Calculated properties

Ni2Pt9CuZn3Al (Pmmm) was studied in DFT (r2SCAN), where its volume of the unit cell (Z = 1) equals 223.8 Å³. Within r2SCANh, FePS3 (C2/m) is found to have a volume of the unit cell of 412.2 Å³ and a number of formula units Z of 4. InAlSb2 (P63mc) was studied in DFT-PBEsol, where its volume of the unit cell equals 233.8 Å³ and its number of formula units Z equals 2. InTe (P63/mmc) was studied in SevenNet-0+D3(BJ) (machine-learned potential), where its volume of the unit cell (Z = 4) equals 284.7 Å³. HgMgP$_4$Sn$_2$ (I$\bar{4}$) was studied in r2SCAN+rVV10, where its volume of the unit cell equals 399.0 Å³, its number of formula units Z equals 2 and its volume per atom equals 24.94 Å³. Within r2SCAN+rVV10, trigonal elemental selenium (P3$_1$21) is found to have a volume of the unit cell (3 atoms) of 80.97 Å³. Within PET-OMat-S (machine-learned potential), Fe$_2$La$_4$OsRhSi$_8$ (Cm) is found to have a volume of the unit cell of 596.4 Å³ and a number of atoms in the cell of 32. AsCoMn (P4/nmm) was studied in DFT (LDA), where its volume of the unit cell (Z = 2) equals 72.24 Å³ and its volume per atom equals 12.04 Å³. alpha-tungsten diphosphide was studied in PET-OMat-S (machine-learned potential), where its volume of the unit cell (12 atoms) equals 179.0 Å³ and its volume per atom equals 14.91 Å³. Within r2SCAN+rVV10, KNaSe$_3$V (C2/c) is found to have a volume of the unit cell of 645.4 Å³ and a number of atoms in the cell of 24. Within PET-OMat-S (machine-learned potential), Rh$_4$TaV$_3$ (I4/mmm) is found to have a volume of the unit cell (Z = 2) of 229.0 Å³ and a volume per atom of 14.31 Å³. Pt$_2$Si (diplatinum silicide) (Fm$\bar{3}$m) was studied in SCAN+rVV10, where its volume of the unit cell (Z = 4) equals 178.0 Å³. ZnCu (P4mm) was studied in PBE+D3, where its volume of the unit cell equals 74.61 Å³ and its number of formula units Z equals 3. Within DFT (r2SCAN), AgAl$_4$Ge$_2$Y (R$\bar{3}$m) is found to have a volume of the unit cell (hexagonal axes, 24 atoms) of 476.3 Å³. Within DFT (LDA), CdSb$_2$ (P4$_3$2$_1$2) is found to have a volume of the unit cell (Z = 8) of 817.4 Å³. PbHfS3 (Pnma) was studied in HSE06+D3, where its volume of the unit cell equals 447.6 Å³ and its number of atoms in the cell equals 20. Within r2SCAN+rVV10, FrHgCmSe$_3$ (Cmcm) is found to have a volume of the unit cell of 777.1 Å³ and a number of atoms in the cell of 24. Co8Ag (I4/mmm) was studied in DFT-PBEsol, where its volume of the unit cell (18 atoms) equals 203.1 Å³. GaAlO3 (R3c) was studied in revPBE+D3, where its volume of the unit cell (hexagonal axes, 30 atoms) equals 278.8 Å³. Within TPSSh, AgKTe (P4/nmm) is found to have a volume of the unit cell (6 atoms) of 185.3 Å³ and a volume per atom of 30.88 Å³. Within r2SCAN+rVV10, CaSb$_4$Te$_4$ (P$\bar{3}$m1) is found to have a volume of the unit cell (9 atoms) of 291.5 Å³. AlAs$_2$Ga$_2$Sb (P3m1) was studied in PET-OMat-S (machine-learned potential), where its volume of the unit cell equals 154.5 Å³ and its number of formula units Z equals 1. CoAl6Ge2 (P-62m) was studied in OFR2, where its volume of the unit cell equals 141.0 Å³ and its number of formula units Z equals 1. CuLa$_5$Ni$_4$O$_{20}$Sr$_5$ (P1) was studied in r2SCAN+U, where its volume of the unit cell equals 456.8 Å³ and its number of atoms in the cell equals 35. Within PET-MAD-S 1.6 (machine-learned potential), InN$_4$Sc$_2$Y (P$\bar{4}$2m) is found to have a volume of the unit cell of 125.9 Å³, a number of formula units Z of 1 and a volume per atom of 15.73 Å³. Within DFT-PBEsol, CaSc2FeO6 (R-3) is found to have a volume of the unit cell (hexagonal axes) of 347.0 Å³, a number of formula units Z of 3 and a volume per atom of 11.57 Å³. chalcopyrite magnesium silicon arsenide was studied in PBEsol+D3(BJ)-ATM, where its volume of the unit cell equals 362.4 Å³ and its number of atoms in the cell equals 16. Within DFT (r2SCAN), N$_6$TaTi$_5$ (C2/m) is found to have a volume of the unit cell (Z = 2) of 232.6 Å³. Within DFT-PBE, CoMn$_3$ (P4/mmm) (remark: doubtful) is found to have a volume of the unit cell of 46.78 Å³ and a number of atoms in the cell of 4. CsPbI$_3$ (caesium lead triiodide) (R$\bar{3}$c) was studied in PET-MAD-S 1.6 (machine-learned potential), where its volume of the unit cell (hexagonal axes) equals 1488 Å³, its number of atoms in the cell equals 30 and its volume per atom equals 49.60 Å³. Al$_2$As$_3$In$_2$N (P3m1) was studied in GFN1-xTB (tight binding), where its volume of the unit cell (8 atoms) equals 174.4 Å³. Within rev-vdW-DF2, B2NSb (P-6m2) is found to have a volume of the unit cell (4 atoms) of 61.61 Å³.